tetragonal copper(II) sulfide (#131) by r2SCAN → cell volume V (Z = 2) 71.36 Å³, volume per atom 17.84 Å³
monoclinic HoNa2PuTe4 (#10) by r2SCAN+rVV10 → cell volume V 252.6 Å³, number of atoms in the cell 8
SrZnO2 (Pnma) by r2SCAN+D3(BJ) → cell volume V (16 atoms) 216.9 Å³
hexagonal K5NaTe3 (#189) by SevenNet-0 (machine-learned potential) → cell volume V 393.3 Å³, number of atoms in the cell 9
Pb8Cd2Te3SSe6 (Pm) by PET-OMat-S (machine-learned potential) → cell volume V (20 atoms) 604.4 Å³, volume per atom 30.22 Å³
CSe2 (P-3m1) by rVV10 → cell volume V (Z = 1) 52.75 Å³
trigonal HfPt3S8 (#164) by rev-vdW-DF2 → cell volume V 234.6 Å³, number of formula units Z 1
trigonal Be3S5Se3Zn5 (#156) by PET-OMat-S+D3(BJ) (machine-learned potential) → cell volume V 296.3 Å³, number of atoms in the cell 16, volume per atom 18.52 Å³
rhombohedral C2TiZr (#166) by r2SCAN+SOC → cell volume V (hexagonal axes) 139.4 Å³, number of formula units Z 3
tetragonal AgCuHf (#107) by LAK → cell volume V 105.4 Å³, number of formula units Z 2, volume per atom 17.57 Å³
trigonal MoNi2O6 (#150) by r2SCAN+U → cell volume V (Z = 3) 267.6 Å³, volume per atom 9.910 Å³
hexagonal Al5W (#182) by PBE → cell volume V 185.5 Å³, number of formula units Z 2, volume per atom 15.46 Å³
monoclinic Ni2O6W (#13) by r2SCAN+U → cell volume V (Z = 4) 472.7 Å³, volume per atom 13.13 Å³
tetragonal AsCaGeRu2 (#107) by PET-MAD-S 1.6 (machine-learned potential) → cell volume V 180.2 Å³, number of formula units Z 2
monoclinic CdI6Mg2 (#12) by LDA → cell volume V (Z = 2) 589.7 Å³
orthorhombic FeSiTa (#62) by r2SCAN → cell volume V (Z = 4) 163.6 Å³, volume per atom 13.63 Å³
LiScPb2O6 (P-31m) by MACE-MPA-0 (machine-learned potential) → cell volume V (10 atoms) 130.9 Å³, volume per atom 13.09 Å³
trigonal As3In4Sb (#156) by PBE → cell volume V 250.2 Å³, number of formula units Z 1, volume per atom 31.28 Å³
orthorhombic GeIrTa (#62) by PBEsol → cell volume V (Z = 4) 183.1 Å³
tetragonal HgNa2Se4Sn (#121) by HSE06 → cell volume V 415.0 Å³, number of atoms in the cell 16
Sc4YAl3N8 (R3m) by PET-MAD-S 1.6 (machine-learned potential) → cell volume V (hexagonal axes, 48 atoms) 505.4 Å³
tetragonal AsBi3Ga4 (#121) by LDA → cell volume V (16 atoms) 452.0 Å³
InGa4Sb5 (R3m) by HSE06 → cell volume V (hexagonal axes) 904.0 Å³, number of atoms in the cell 30
In2PAs (F-43m) by optB88-vdW → cell volume V (64 atoms) 1813 Å³, volume per atom 28.32 Å³
rock-salt scandium phosphide by PBE → cell volume V 150.1 Å³, number of atoms in the cell 8
B1 silicon carbide by PET-MAD-S 1.6 (machine-learned potential) → cell volume V (Z = 4) 65.66 Å³, volume per atom 8.208 Å³
orthorhombic PtSi (Pnma) by PBE → cell volume V 123.4 Å³, number of atoms in the cell 8
monoclinic BaLaNO (#8) by PBEsol (remark: doubtful: it relaxed to a cell whose proportions differ from the given one's by over 8%) → cell volume V (Z = 2) 155.0 Å³, volume per atom 19.38 Å³
ferroelectric potassium dihydrogen phosphate by r2SCAN → cell volume V (64 atoms) 766.9 Å³
Cd2ZnS2Se (Cmc21) by PBEsol → cell volume V (Z = 4) 573.1 Å³
1T-nickel ditelluride (#164) by HSE06+D3 (remark: D3 may have made this false) → cell volume V (3 atoms) 63.27 Å³
WC-type SeZr by MS1 → cell volume V 40.05 Å³, number of formula units Z 1